First-principles data

Mn2MoO6 (P-31m)
functional: r²SCAN+rVV10
volume: 10 Å3/atom

yttrium scandate (Ibca), hole transport
functional: r²SCAN+SOC
Seebeck coefficient at 600 K and a carrier concentration of 1e+18 cm⁻³: 787 uV/K
Seebeck coefficient at 600 K and a carrier concentration of 1e+19 cm⁻³: 589 uV/K
Seebeck coefficient at 600 K and a carrier concentration of 1e+20 cm⁻³: 391 uV/K
Seebeck coefficient at 600 K and a carrier concentration of 1e+21 cm⁻³: 195 uV/K